| compound | space group | system | functional | remark | result |
|---|---|---|---|---|---|
| Hg2AsCl | Pmma | - | r2SCAN+rVV10 | - | electrons per atom (filled shells, Hg 5d) 9.9; band centre from the valence band top (filled shells, Hg 5d) -6.17 eV; electrons per atom (filled shells, As 4s) 1.8; band centre from the valence band top (filled shells, As 4s) -10.47 eV; electrons per atom (filled shells, As 4p) 4.1; band centre from the valence band top (filled shells, As 4p) -2.10 eV |
| Rh(100) deposited on Ta3N5(110) | - | - | r2SCAN+rVV10 | - | shortest distance across 1.94 Å; interface dipole 0.456 eV |
| Cu2BeSnS4 | I-42m | - | r²SCAN | - | energy of formation -0.61 eV per atom |
| Ru2NiCuAl4(100) surface | I4mm | slab thickness = 4.0 Å | r2SCAN+rVV10 | doubtful: it includes the strain energy of another functional's geometry | surface energy 2.35 J/m² |
| SrCrIrP2 | I-4m2 | - | r²SCAN | - | quadrupole coupling size (Cr) 7.68 MHz; highest NQR line (Cr) 3.84 MHz; field gradient Vzz (P) 3.26 ×10²¹ V/m²; field gradient's asymmetry (P) 0.63 |
| TiIn2 | Cmmm | - | r²SCAN | - | electrons per atom (filled shells, Ti 3d) 3.0; band centre from the Fermi level (filled shells, Ti 3d) -1.38 eV; electrons per atom (filled shells, In 5s) 1.1; band centre from the Fermi level (filled shells, In 5s) -6.13 eV; electrons per atom (filled shells, In 5p) 2.2; band centre from the Fermi level (filled shells, In 5p) -3.69 eV |
| Nb8Pd | Fmmm | - | r²SCAN | - | volume 17.6 Å³ per atom |
| AgPdSe2 | R3m | - | r²SCAN | - | absorption of a small sphere in water (400 to 700 nm) 28 μm²/μm³; absorption of a small sphere in water (700 to 1350 nm) 9.0 μm²/μm³ |
| La8SnBi4Te3 | R-3m | - | r²SCAN | - | lattice constant a 9.337 Å; lattice constant c 22.82 Å |
| K2PtC2 | P-3m1 | electron carriers | HSE06 + spin-orbit coupling | - | Seebeck coefficient at 300 K (doping 1e+18 per cm³) -471 μV/K; Seebeck coefficient at 300 K (doping 1e+19 per cm³) -276 μV/K; Seebeck coefficient at 300 K (doping 1e+20 per cm³) -109 μV/K; Seebeck coefficient at 300 K (doping 1e+21 per cm³) -30 μV/K |
| NaLi2YSb2 | P-3m1 | - | r2SCAN + spin-orbit coupling | - | valence spin splitting 0.00 meV; valence spin splitting coefficient α 0.00 eV Å; conduction spin splitting 0.00 meV; conduction spin splitting coefficient α 0.00 eV Å |
| Tl2UOF5 | I4mm | - | r2SCAN+rVV10 shifted to the HSE06 gap | - | refractive index at 589 nm (across c) 1.76; refractive index at 589 nm (along c) 1.83 |
| amorphous Al2O3-doped SiO2 (4.2 mol% Al2O3) | - | - | r2SCAN with HSE06's shift | a learned potential made the glass | calculated Tauc gap 7.589 eV; refractive index at 633 nm 1.466 |
| Ti2AlN(0001) deposited on HfRu(111) | - | - | r2SCAN+rVV10 | - | work of separation 4.85 J/m²; shortest distance across 2.34 Å; contact potential 0.69 eV |
| TiRuCo2Si5 | P3m1 | - | PBEsol | - | density of states within about 0.2 eV of the Fermi level 0.296 states/eV per atom |
| Ag2TeF6 | P42/mnm | - | r²SCAN | - | electron mass (in the ab plane) 1.1 m_e; electron mass (along c) 15 m_e |